| formula | symmetry | method | remark | result |
|---|---|---|---|---|
| hexagonal MnCoSn2 | P6/mmm, hexagonal | MACE-MPA-0 (machine-learned potential) | - | volume of the conventional unit cell (Z = 3) 214.5 Å³; volume per atom 17.87 Å³ |
| Rb4K4Se3S | Pm | DFT-PBEsol | - | unit cell volume 409.9 Å³; number of formula units Z 1 |
| rhombohedral SrAg | R-3m, rhombohedral | DFT-r2SCAN | - | unit-cell volume (hexagonal axes) 440.4 Å³; number of atoms in the cell 12 |
| monoclinic Sb2S3 | C2/m, monoclinic | r²SCAN+rVV10 | - | unit-cell volume 763.8 Å³; number of formula units Z 6 |
| orthorhombic Hg3Zn3Ga2 | Amm2, orthorhombic | DFT-PBEsol | - | cell volume V 303.8 Å³; number of formula units Z 2 |
| monoclinic Ti4ZnSn | C2/m, monoclinic | DFT-r2SCAN | - | volume of the unit cell 206.6 Å³; number of formula units Z 2; volume per atom 17.22 Å³ |
| Sc3Ir2Tl | P4/mmm | DFT-HSE06 | - | cell volume V 113.6 Å³; number of formula units Z 1 |
| orthorhombic Ca2ZnSeS2 | Cmc21, orthorhombic | DFT-HSE06 | - | unit cell volume (24 atoms) 632.9 Å³; volume per atom 26.37 Å³ |
| rhombohedral DyCoH6 | R-3m, rhombohedral | DFT-r2SCAN | - | unit cell volume (hexagonal axes) 174.7 Å³; number of formula units Z 3 |
| rhombohedral Y2In2AlN5 | R-3m, rhombohedral | r²SCAN+rVV10 | - | volume of the conventional unit cell (hexagonal axes) 373.8 Å³; number of formula units Z 3; volume per atom 12.46 Å³ |
| trigonal TaSi5C3Ge3 | P3m1, trigonal | PET-OMAD-S (machine-learned potential) | - | unit cell volume 185.8 Å³; number of atoms in the cell 12 |
| B2 CoAl | Pm-3m, cubic | WC | - | unit-cell volume 22.50 Å³; number of atoms in the cell 2 |
| tetragonal Mg2La2Sb2C | I4/mmm, tetragonal | r²SCAN+D3(BJ)-ATM | - | volume of the conventional unit cell 348.0 Å³; number of formula units Z 2; volume per atom 24.86 Å³ |
| cubic CaLaCoGa | F-43m, cubic | PET-OMat-S (machine-learned potential) | not the ground state | conventional cell volume (16 atoms) 382.0 Å³ |
| tetragonal MgTe | P42/mmc, tetragonal | r²SCAN+rVV10 | - | unit cell volume (Z = 2) 137.5 Å³ |
| hexagonal Ta2SiC | P63/mmc, hexagonal | SevenNet-0 (machine-learned potential) | - | conventional cell volume 112.4 Å³; number of atoms in the cell 8; volume per atom 14.06 Å³ |